Computed values

Compound & Space group & Case & Functional & Remark & net spin moment [μB/atom] \\
\hline
tetragonal CoGa$_{2}$S$_{4}$ & I-4, #82 & - & r²SCAN & - & 0.00 \\
tetragonal TiNi$_{4}$P$_{2}$ & P4$_{2}$/mnm, #136 & - & r²SCAN & the magnetic order is undecided & 0.10 \\
monoclinic NbVNi$_{4}$ & C2/m, #12 & - & r²SCAN & - & 0.00 \\
monoclinic SrLaMgTaO$_{6}$ & Pc, #7 & - & r²SCAN & - & 0.00 \\
cubic Mn$_{3}$Co & Fm-3m, #225 & (1 1 0)-oriented surface, 6.0 Å film & r²SCAN+rVV10 & - & 3.34 \\
orthorhombic BaTe$_{2}$O$_{6}$ & Cmcm, #63 & - & r²SCAN & - & 0.00 \\
μ-Mo$_{6}$Co$_{7}$ & - & - & r²SCAN & the magnetic order is undecided & 0.89 \\
tetragonal Li$_{2}$SrUF$_{8}$ & I-4, #82 & - & r²SCAN+U & - & 0.17 \\
cubic Ti$_{6}$Os$_{7}$Al$_{16}$ & Fm-3m, #225 & - & r²SCAN & - & 0.00 \\
orthorhombic MgCu$_{3}$O$_{4}$ & Cmmm, #65 & - & SOGGA & - & 0.15 \\
rhombohedral Fe$_{4}$Ir & R-3m, #166 & - & r²SCAN+rVV10 & - & 2.42 \\
orthorhombic Be$_{3}$B & Pnma, #62 & - & r²SCAN & - & 0.00 \\
orthorhombic Mn$_{3}$SiO$_{8}$ & Pmc2$_{1}$, #26 & - & r²SCAN+U & - & 0.00 \\
tetragonal ScZr$_{2}$Mn & I4/mmm, #139 & - & r²SCAN & - & 0.00 \\
A15 Cr$_{3}$Ga & - & - & SCAN & in its own antiferromagnetic order & 0.00 \\
monoclinic Bi$_{4}$Sb$_{3}$S & Pm, #6 & - & r²SCAN+rVV10 & - & 0.00 \\
Na2Li2CoTeO6 & C2 & - & r²SCAN+U & - & 0.00 \\
monoclinic CaMo$_{3}$(BO$_{3}$)$_{4}$ & C2, #5 & - & r²SCAN+U & - & 0.40 \\
hexagonal CoRu$_{7}$ & P-6m2, #187 & - & r²SCAN & - & 0.00 \\
cubic WMn$_{2}$Si & Fm-3m, #225 & (1 1 0)-oriented surface, 6.1 Å film & WC & - & 0.42 \\
tetragonal PaInPb$_{2}$ & P4/mmm, #123 & - & r²SCAN & - & 0.00 \\
Co3CuIn4 & P3m1 & - & LDA & - & 0.57 \\
Rb3BiPu2O9 & C2 & - & r²SCAN+U & - & 0.00 \\
monoclinic Na$_{2}$NiF$_{5}$ & C2/c, #15 & - & r²SCAN+U & - & 0.00 \\